Calculated properties

When Ag2F8Pd in C2/m is calculated with r2SCAN, the net magnetic moment is 0.00 μB/formula unit.
When CsCl-type neptunium monoarsenide is calculated with HSE06, the net magnetic moment is 3.97 μB/formula unit.
When CoFe2Mn in I4/mmm is calculated with r2SCAN, the net magnetic moment is 2.77 μB/formula unit.
We ran WC on CrCu3 in Pm-3m (remark: not the ground state) and found that its net magnetic moment is 4.20 μB/formula unit.
We ran PBEsol on Cu3Sb (copper(I) antimonide) in Cmcm and found that its net magnetic moment is 0.00 μB/formula unit.
When CoMn in R-3m is calculated with PBE (remark: doubtful), the net magnetic moment is 0.00 μB/formula unit.
We ran r2SCAN on BaHfNbO6Sr in F-43m and found that its net magnetic moment is 0.00 μB/formula unit.
We ran r2SCAN on RhCo2NiAg2 in P1 (remark: another spin order may be lower) and found that its net magnetic moment is 5.51 μB/formula unit.
When BaDy2NiO5 in Pnma is calculated with r2SCAN+U (remark: 4f moments left out), the net magnetic moment is 0.00 μB/formula unit.
We ran r2SCAN on BiScO3 in Pnma and found that its net magnetic moment is 0.00 μB/formula unit.
We ran r2SCAN+rVV10 on Tb5Te4Zn in C2/m (remark: 4f moments left out) and found that its net magnetic moment is 0.00 μB/formula unit.
When W2NiC2 in Fmm2 is calculated with r2SCAN (remark: the magnetic order is undecided), the net magnetic moment is 0.31 μB/formula unit.
We ran r2SCAN+rVV10 on Hf4HgRu in P4/mmm and found that its net magnetic moment is 0.00 μB/formula unit.
We ran BEEF-vdW on FeHf2Mn3 in R-3m (remark: other calculations of this phase find no net moment) and found that its net magnetic moment is 3.48 μB/formula unit.
When HfN2Zn in P3m1 is calculated with r2SCAN+rVV10, the net magnetic moment is 0.00 μB/formula unit.
We ran LDA on CoMgV2 in F-43m (remark: another spin order may be lower) and found that its net magnetic moment is 2.65 μB/formula unit.
When Am3Cs2O6 in C2/m is calculated with r2SCAN, the net magnetic moment is 17.00 μB/formula unit.
We ran HSE06 on BaLaSbSe in P4/mmm and found that its net magnetic moment is 0.00 μB/formula unit.
We ran rev-vdW-DF2 on CoBr2 (cobaltous bromide) in C2/m and found that its net magnetic moment is 0.00 μB/formula unit.
We ran r2SCAN+rVV10 on MoAs (molybdenum monoarsenide) in P-6m2 and found that its net magnetic moment is 0.00 μB/formula unit.
We ran r2SCAN on CuMg4O5 in I4/mmm (remark: the magnetic order is undecided) and found that its net magnetic moment is 1.0 μB/formula unit.
When Mg3MnY2 in P4/mmm is calculated with PBEsol (remark: another spin order may be lower), the net magnetic moment is 3.31 μB/formula unit.
We ran r2SCAN on As2CsO6Ta in Cm and found that its net magnetic moment is 0.00 μB/formula unit.
We ran r2SCAN+U on MnO (manganous oxide) in Pm-3n and found that its net magnetic moment is 0.00 μB/formula unit.